First-principles data

formula	symmetry	case	method	result	experiment
IrNiBaRbO6	R-3m, no. 166	double counting: following, kelvin: 600	r2SCAN+DMFT at 600 K	proportion of states on the magnetic ions at the poorer edge of the DMFT band gap, defined as 0 if the gap is absent or set by a broad band 0.00 %	-
C13H8ClF2NO	P-1, no. 2	-	HSE	theoretical direct band gap 3.81 eV; theoretical band-gap energy (incl. SOC) 3.80 eV	-
Mn0.25Co0.75Sn2	I4/mcm	random alloy	r²SCAN	average NN distance d(Mn–Mn) 2.75 Å; avg. NN spacing (Mn–Co) 2.66 Å; avg. NN spacing (Mn–Sn) 2.82 Å; average NN distance d(Co–Co) 2.78 Å; avg. NN spacing (Co–Sn) 2.75 Å	-
(NH4)2C4O4	P21/c, no. 14	-	r2SCAN+rVV10	V_zz(N) 0.179 ×10²¹ V/m²; quadrupole asymmetry parameter for nitrogen 0.99; absolute value of eQV_zz/h at the nitrogen nucleus 0.089 MHz; highest nuclear quadrupole resonance frequency of nitrogen 0.088 MHz	-
Pd5Ag3 intermetallic	Cmmm, no. 65	under uniaxial strain of +1.6% in the [010] direction, other dimensions fixed	GGA-PBEsol	lowest optical-branch frequency at the BZ center (negative for an imaginary mode) 91.06 cm⁻¹	-
3R-CaSi2	-	-	r²SCAN	electron–phonon coupling constant λ 0.14; partial λ of the lowest three phonon branches relative to λ_tot 27 %; superconducting T_c 0.00 K; anisotropic T_c 0.00 K; γ (with electron-phonon mass enhancement) 2.2 mJ/(K² mol of formula units); density of states at the Fermi level for both spins 0.27 per eV per atom	CaSi2 (Cc type, tetragonal): superconducting temperature 1.58 K
Y2RhPt3Ga4 intermetallic	P-4m2, no. 115	-	r²SCAN	formation enthalpy -1.03 eV/atom	-
LiAlS2	Pna21	-	r²SCAN	mean Bader atomic volume of lithium 3.7 Å³; mean Bader atomic volume of aluminum 5.2 Å³; mean Bader atomic volume of sulfur 35.3 Å³	-
YSc2Ru2 intermetallic	P4/mbm, no. 127	-	r²SCAN	interband ε_2 at 3 eV 20; interband ε_2 at 5 eV 8.1	-
Cs4NiPtSe4 (cesium nickel platinum selenide)	Cm, no. 8	-	HSE	theoretical E_g 2.11 eV	-
CsZn2Br5	P21/m	-	r2SCAN+rVV10	atomic volume 32.0 Å3/atom	-
double perovskite IrCaSr2O6	-	-	r²SCAN	net magnetization 0.00 μB per atom	-
Rb2Zn3PtF12 (rubidium zinc platinum fluoride)	R-3m, no. 166	-	HSE	theoretical direct band gap 4.09 eV; theoretical band-gap energy (incl. SOC) 4.10 eV; theoretical minimum vertical band gap in the presence of SOC 4.14 eV	-
ZrInAl2 intermetallic	I-4m2, no. 119	-	HSE	lowest optical-branch frequency at the BZ center (negative for an imaginary mode) 131.7 cm⁻¹	-
Fe3B4 (iron boride)	Immm, no. 71	-	r²SCAN	unscreened intraband plasma energy 3.55 eV; lowest bare plasma energy over all polarisations 1.78 eV; solar absorptance α_s (opaque) 48 %; T_vis of a 10 nm film 27 %; width of the hyperbolic region 0.00 eV; average imaginary part of the interband relative permittivity (800–2500 nm) 29	-
Pd2IrTe4 (palladium iridium telluride)	C2/m, no. 12	-	r²SCAN	interband ε_2 at 0.5 eV 83; interband ε_2 at 0.75 eV 59; interband ε_2 at 1 eV 41; interband ε_2 at 1.25 eV 30; interband ε_2 at 1.5 eV 23; interband ε_2 at 2 eV 16	-
low-temperature 2H-MnBaO3	-	-	r2SCAN + spin-orbit coupling	magnetocrystalline anisotropy constant -0.33 MJ/m³; magnetic anisotropy ΔE -0.14 meV per magnetic atom	-
NiGaCrO4 (nickel gallium chromium oxide)	P4122, no. 91	-	HSE	theoretical E_g 4.47 eV	-
V4GeC2	R-3m	-	r²SCAN	C_abs/V of a small sphere in water (400–700 nm) 12 μm²/μm³; C_abs/V of a small sphere in water (700–1350 nm) 3.7 μm²/μm³	-
K2Fr2OI2	I4/mmm, no. 139	-	r2SCAN+D3(BJ)-ATM	atomic volume 40.9 Å3/atom	-
ScGa4N5 (scandium gallium nitride)	I4/m, no. 87	-	GGA-PBEsol	lowest optical-branch frequency at the BZ center (negative for an imaginary mode) 60.83 cm⁻¹; average ε_∞ 8.849; isotropically averaged refractive index n(λ → ∞) 2.975; signed birefringence (n_ε − n_ω) -0.014	-
BSe	-	ultrathin sheet, bilayer, one layer rotated by 180°, Se directly above Se	DFT-LDA	VBM depth below vacuum 5.78 eV	-
Pb2Cu2Br7	C2/m	-	r2SCAN+rVV10	electron effective mass along [10−1] 3.5 m_0; m_e* along b 16 m_0; electron effective mass m_e* at 19° to [101] 16 m_0	-
Hf2N2S	P-3m1	-	r2SCAN + spin-orbit coupling	intrinsic Seebeck coefficient along the a axis at 600 K -339 μV/K; intrinsic Seebeck coefficient along the a axis at 900 K -276 μV/K; Seebeck coefficient along c at zero doping and T = 600 K 439 μV/K; Seebeck coefficient along c at zero doping and T = 900 K 290 μV/K	-